Calculated properties

According to DFT-PBEsol, AgCuZnSiSe₄ (I4̄) has a minimum optical phonon frequency ω_min at the Γ point (imaginary modes negative) of 42.11 cm⁻¹.
At the hybrid DFT (HSE06) level, NASICON-type calcium titanium phosphate shows a computed band gap of 4.64 eV.
At the r2SCAN+rVV10 level, ITZO glass (Zn:In:Sn = 55:37:8) (remark: a learned potential made the glass; this method failed its lab check; its conductivities tend to be low) shows a harmonic (Allen-Feldman) thermal conductivity at 600 K of 0.864 W/(m K).
At the DFT (r2SCAN) level, Rh₅CuGa₄ (P4/mmm) shows an atomic volume of 13.3 Å³ per atom.
At the PET-OMat-S (machine-learned potential) level, Hf2NiCu3AlGa (P3m1) (1 + 1 superlattice) shows a B_0 of 134 GPa.
According to SCAN, Ba₂HfSe₄ (I4/mmm) has a computed band gap of 0.79 eV.
According to DFT (r2SCAN), MgCdO2 (R-3m) has an electron Fröhlich parameter α_e of 1.22, a polaron binding energy E_pol (electron) of 85 meV, a conduction-band polaron mass of 0.32 mₑ and an average LO phonon energy of 69 meV.
According to r2SCAN with spin–orbit coupling, free holes in BaZnTe₂O₇ (Ama2) has a Seebeck coefficient S at T = 600 K and doping concentration 1e+18 cm⁻³ of 721 μV K⁻¹, a Seebeck coefficient S at T = 600 K and doping concentration 1e+19 cm⁻³ of 523 μV K⁻¹, a Seebeck coefficient S at T = 600 K and doping concentration 1e+20 cm⁻³ of 326 μV K⁻¹ and a Seebeck coefficient S at T = 600 K and doping concentration 1e+21 cm⁻³ of 136 μV K⁻¹.
According to r2SCAN+rVV10, Pnma Na₂S₅ (110) covered by I4mm Pb₂ZrTiO₆ (100) [perovskite (110)] has a minimum interfacial distance of 2.28 angstrom.
At the r2SCAN with the coupling to phonons level, Pr₁₂Ni₆Ge (Im3̄) shows a Sommerfeld coefficient γ (r2SCAN, SOC-corrected where applicable) of 111.97 mJ/(mol K²).
According to DFT (r2SCAN), Ca₂Cu₃TaO₆ (C2/m) has an atomic volume of 14.2 Å³ per atom.
According to DFT (r2SCAN), Ba₂Sr₈Ni (P1̄) has an energy above the convex hull of 15 meV per atom, a cohesive energy E_c of 2.10 eV atom⁻¹ and a volumetric mass density of 2.93 g/cm3.
According to DFT (r2SCAN), the (10-11) surface of Tb3Co11B4 (P6/mmm) (ending in Co over TbCo3B) has a work function φ of 3.99 eV.
At the r2SCAN+rVV10 level, Ca₄Bi₂Te (I4̄2d) (at 300 K) shows a 100 × F_cubic/F_harmonic at classical thermal displacements of 19, a Γ_4ph as a percentage of Γ_total for heat-carrying phonons of 6 and an off-diagonal contribution to lattice thermal conductivity in percent of 11.
At the DFT (LDA) level, Ba₂Ta₂Se₂OF₂ (I4/mmm) (on the lattice of Ba2V2Se2OF2) shows a computed band gap of 0.00 eV.
According to HLE16, CaAgGaTe₃ (Cm) (remark: doubtful) has a hole conductivity effective mass (directional harmonic mean) of 0.782 mₑ.